Ta$_{2}$BaO$_{6}$ (P$\bar{3}$1m)
functional: GGA-PBEsol
lowest optical phonon frequency at Γ (imaginary shown as negative): 32.24 1/cm
mean high-frequency relative permittivity: 4.048
direction-averaged CLTE at 300 K: 4.408 ×10⁻⁶ K⁻¹
Grüneisen γ(300 K): 0.531
heat capacity at constant pressure (300 K): 173.07 J/(mol K)
third-law entropy at 298.15 K: 215.91 J/(mol K)

Mn$_{4}$TiSc (F$\bar{4}$3m)
functional: PBEsol+DMFT
electronic specific-heat coefficient γ: 40.626 mJ/(mol K²)

Sc$_{3}$GeN$_{2}$ (P$\bar{3}$m1)
functional: r²SCAN, harmonic
upper edge divided by lower edge of the lowest-frequency gap in the r2SCAN phonon spectrum (set to 1 without a gap): 1.12
r2SCAN ZPE: 58.5 meV atom⁻¹
r2SCAN vibrational entropy at 298 K: 125.4 J/(mol K)

marcasite-type RuN$_{2}$
functional: PBEsol+DMFT
electronic specific-heat coefficient γ: 3.921 mJ/(mol K²)

CoMoNb (Fddd)
functional: r²SCAN
E_above_hull: 132 meV atom⁻¹
atomization energy per atom: 5.56 eV per atom
DOS at the Fermi level: 1.11 per eV per atom
γ$_{band}$: 7.83 mJ/(mol K²)
theoretical density: 9.39 g/cc

Nb (Fddd)
functional: r²SCAN
E_above_hull: 142 meV atom⁻¹
atomization energy per atom: 6.29 eV per atom
DOS at the Fermi level: 1.08 per eV per atom
γ$_{band}$: 2.54 mJ/(mol K²)
theoretical density: 8.41 g/cc
observed: Nb (Im-3m): cohesive energy = 721.3 kJ/mol (enthalpy of atomisation), Sommerfeld coefficient = 7.9 mJ/(mol K²) (low-temperature calorimetry); Nb (bc cubic, Im-3m): density = 8.57 g/cm³ (293 K)

Zr$_{2}$Se (Pnnm)
functional: r²SCAN
constant-volume heat capacity at 50 K: 18.6 J/(mol K)
constant-volume heat capacity at 100 K: 47.4 J/(mol K)
constant-volume heat capacity at 200 K: 66.0 J/(mol K)
constant-volume heat capacity at 298 K: 70.8 J/(mol K)
constant-volume heat capacity at 600 K: 73.8 J/(mol K)
constant-volume heat capacity at 1000 K: 74.4 J/(mol K)

Zr6CrSb2 (P-62m)
functional: PBEsol+DMFT
electronic specific-heat coefficient γ: 17.892 mJ/(mol K²)

Ga$_{2}$AuV (P4/mmm)
functional: r²SCAN
E_above_hull: 46 meV atom⁻¹
atomization energy per atom: 3.66 eV per atom
DOS at the Fermi level: 0.36 per eV per atom
γ$_{band}$: 3.36 mJ/(mol K²)
theoretical density: 10.43 g/cc
energy of formation including the spin-orbit interaction: -0.227 eV per atom

AlPd$_{6}$Fe$_{3}$ (P2$_{1}$/m)
functional: r²SCAN
E_above_hull: 41 meV atom⁻¹
atomization energy per atom: 4.52 eV per atom
DOS at the Fermi level: 0.44 per eV per atom
γ$_{band}$: 10.5 mJ/(mol K²)
theoretical density: 9.79 g/cc

SnTaRu$_{2}$ (I4/mmm)
functional: r²SCAN
E_above_hull: 0.0 meV atom⁻¹
atomization energy per atom: 6.30 eV per atom
DOS at the Fermi level: 0.34 per eV per atom
γ$_{band}$: 3.20 mJ/(mol K²)
theoretical density: 13.05 g/cc
energy of formation including the spin-orbit interaction: -0.349 eV per atom

W$_{2}$Ag$_{3}$Na$_{3}$O$_{6}$F$_{6}$ (R$\bar{3}$)
functional: r²SCAN
lattice vibrational entropy at 50 K: 92 J/(mol K)
lattice vibrational entropy at 100 K: 218 J/(mol K)
lattice vibrational entropy at 200 K: 428 J/(mol K)
lattice vibrational entropy at 298 K: 584 J/(mol K)
lattice vibrational entropy at 600 K: 898 J/(mol K)
lattice vibrational entropy at 1000 K: 1144 J/(mol K)

K3SiTe3 (C2/m)
functional: r²SCAN+rVV10
constant-volume heat capacity at 50 K: 91.0 J/(mol K)
constant-volume heat capacity at 100 K: 134.4 J/(mol K)
constant-volume heat capacity at 200 K: 158.9 J/(mol K)
constant-volume heat capacity at 298 K: 166.6 J/(mol K)
constant-volume heat capacity at 600 K: 172.2 J/(mol K)
constant-volume heat capacity at 1000 K: 173.6 J/(mol K)

GaVHf (I4/mmm)
functional: r²SCAN
E_above_hull: 17 meV atom⁻¹
atomization energy per atom: 5.05 eV per atom
DOS at the Fermi level: 0.42 per eV per atom
γ$_{band}$: 2.94 mJ/(mol K²)
theoretical density: 9.70 g/cc
energy of formation including the spin-orbit interaction: -0.423 eV per atom

Sn$_{5}$Au$_{6}$Ce$_{3}$ (Pmmn)
functional: r²SCAN
E_above_hull: 0.0 meV atom⁻¹
atomization energy per atom: 4.13 eV per atom
DOS at the Fermi level: 0.41 per eV per atom
γ$_{band}$: 13.4 mJ/(mol K²)
theoretical density: 11.17 g/cc
energy of formation including the spin-orbit interaction: -0.651 eV per atom

InPd$_{2}$Ca$_{2}$ (C2/c)
functional: r²SCAN, harmonic
upper edge divided by lower edge of the lowest-frequency gap in the r2SCAN phonon spectrum (set to 1 without a gap): 1
r2SCAN ZPE: 23.4 meV atom⁻¹
r2SCAN vibrational entropy at 298 K: 199.0 J/(mol K)

La6Ga2Al (Immm)
functional: r²SCAN
E_above_hull: 49 meV atom⁻¹
atomization energy per atom: 4.05 eV per atom
DOS at the Fermi level: 0.87 per eV per atom
γ$_{band}$: 18.36 mJ/(mol K²)
theoretical density: 5.77 g/cc

Bi$_{2}$Sr$_{2}$O$_{2}$S$_{3}$ (C2/m)
functional: r²SCAN+rVV10, harmonic
upper edge divided by lower edge of the lowest-frequency gap in the r2SCAN phonon spectrum (set to 1 without a gap): 1.1
r2SCAN ZPE: 36.5 meV atom⁻¹
r2SCAN vibrational entropy at 298 K: 299.7 J/(mol K)

ScNi2Zn (P4/mmm)
functional: PBEsol+DMFT
electronic specific-heat coefficient γ: 4.920 mJ/(mol K²)

Ni$_{3}$P$_{2}$ (P$\bar{4}$m2), +2% uniaxial strain along [100]
functional: PBEsol+DMFT
electronic specific-heat coefficient γ: 9.630 mJ/(mol K²)

BaSr3Sb3 (P213)
functional: r²SCAN+rVV10
E_above_hull: 50 meV atom⁻¹
atomization energy per atom: 3.58 eV per atom
DOS at the Fermi level: 0.91 per eV per atom
γ$_{band}$: 15.05 mJ/(mol K²)
theoretical density: 4.97 g/cc
energy of formation including the spin-orbit interaction: -1.241 eV per atom

YAl (Cmcm)
functional: r²SCAN
constant-volume heat capacity at 50 K: 13.8 J/(mol K)
constant-volume heat capacity at 100 K: 30.6 J/(mol K)
constant-volume heat capacity at 200 K: 43.0 J/(mol K)
constant-volume heat capacity at 298 K: 46.6 J/(mol K)
constant-volume heat capacity at 600 K: 49.0 J/(mol K)
constant-volume heat capacity at 1000 K: 49.6 J/(mol K)

Mn5Si3-type Zr$_{5}$Si$_{3}$
functional: r²SCAN
lattice vibrational entropy at 50 K: 12.0 J/(mol K)
lattice vibrational entropy at 100 K: 57.6 J/(mol K)
lattice vibrational entropy at 200 K: 150.4 J/(mol K)
lattice vibrational entropy at 298 K: 219.2 J/(mol K)
lattice vibrational entropy at 600 K: 351.2 J/(mol K)
lattice vibrational entropy at 1000 K: 452.0 J/(mol K)

Cu$_{2}$Al$_{3}$ with 2 of 8 Cu atoms replaced by Pd
functional: r²SCAN
volumetric change from elements to compound: 3.06 %
formation energy (E$_{form}$): -0.362 eV/atom
energy above the convex hull of competing phases: -0.015 eV/atom

(10$\bar{1}$0) AlCu$_{3}$Ti$_{2}$ surface (P6$_{3}$/mmc), 4.3 Å film
functional: PBEsol+DMFT
electronic specific-heat coefficient γ: 41.880 mJ/(mol K²)

CoFe$_{5}$ (Cmmm)
functional: r²SCAN
E_above_hull: 5 meV atom⁻¹
atomization energy per atom: 4.76 eV per atom
DOS at the Fermi level: 0.54 per eV per atom
γ$_{band}$: 7.62 mJ/(mol K²)
theoretical density: 8.10 g/cc

RuIrTe4 (P21/c)
functional: r²SCAN
E_above_hull: 50 meV atom⁻¹
atomization energy per atom: 4.07 eV per atom
DOS at the Fermi level: 0.65 per eV per atom
γ$_{band}$: 9.18 mJ/(mol K²)
theoretical density: 9.89 g/cc
energy of formation including the spin-orbit interaction: -0.304 eV per atom

AlRu$_{4}$Sc$_{3}$ (Pmmm)
functional: r²SCAN
E_above_hull: 11 meV atom⁻¹
atomization energy per atom: 5.69 eV per atom
DOS at the Fermi level: 0.79 per eV per atom
γ$_{band}$: 14.96 mJ/(mol K²)
theoretical density: 7.57 g/cc

SrV$_{2}$O$_{10}$P$_{2}$ (Fdd2)
functional: r²SCAN+U
constant-volume heat capacity at 50 K: 28 J/(mol K)
constant-volume heat capacity at 100 K: 94 J/(mol K)
constant-volume heat capacity at 200 K: 192 J/(mol K)
constant-volume heat capacity at 298 K: 249 J/(mol K)
constant-volume heat capacity at 600 K: 327 J/(mol K)
constant-volume heat capacity at 1000 K: 354 J/(mol K)

LaAuAl4Si2 (R-3m)
functional: r²SCAN
E_above_hull: 0.0 meV atom⁻¹
atomization energy per atom: 4.37 eV per atom
DOS at the Fermi level: 0.22 per eV per atom
γ$_{band}$: 4.16 mJ/(mol K²)
theoretical density: 5.08 g/cc
energy of formation including the spin-orbit interaction: -0.501 eV per atom

PtFe$_{3}$ (R$\bar{3}$m)
functional: r²SCAN
E_above_hull: 60 meV atom⁻¹
atomization energy per atom: 5.07 eV per atom
DOS at the Fermi level: 0.51 per eV per atom
γ$_{band}$: 4.80 mJ/(mol K²)
theoretical density: 11.52 g/cc
energy of formation including the spin-orbit interaction: -0.145 eV per atom

MgAuIn (F-43m)
functional: r²SCAN, harmonic, at constant volume
harmonic heat capacity C$_{V}$ at 298 K (r2SCAN): 72.0 J/(mol K)